{"compound": "TbFe6Ge6", "space_group": "Immm", "method": "r2SCAN+DMFT at 600 K with a fixed double counting", "resistivity change with the assumed scattering rate scaled by 0.1 [%]": 18, "paramagnetic DMFT electronic thermal conductivity at 600 K [W/m·K]": 11.6}
{"compound": "Co2 Fe3 Ni1 Si2", "space_group": "#115", "method": "r2SCAN+DMFT at 600 K with a fixed double counting", "resistivity change with the assumed scattering rate scaled by 0.1 [%]": 4, "paramagnetic-state power factor at 600 K from dynamical mean-field theory [μW/(cm K²)]": 7.6, "paramagnetic DMFT electronic thermal conductivity at 600 K [W/m·K]": 9.6}
{"compound": "Fe12 Sb7 Tb5", "space_group": "#123", "system": "double counting: fixed, bands: r2scan, kelvin: 600", "method": "r2SCAN+DMFT at 600 K with a fixed double counting", "resistivity change with the assumed scattering rate scaled by 0.1 [%]": 16, "paramagnetic-state power factor at 600 K from dynamical mean-field theory [μW/(cm K²)]": 0.3, "paramagnetic DMFT electronic thermal conductivity at 600 K [W/m·K]": 6.0}
{"compound": "Co4 Mn3 Si1", "space_group": "#166", "system": "double counting: fixed, bands: r2scan, kelvin: 600", "method": "r2SCAN+DMFT at 600 K with a fixed double counting", "resistivity change with the assumed scattering rate scaled by 0.1 [%]": 4, "paramagnetic-state power factor at 600 K from dynamical mean-field theory [μW/(cm K²)]": 0.6, "paramagnetic DMFT electronic thermal conductivity at 600 K [W/m·K]": 8.5}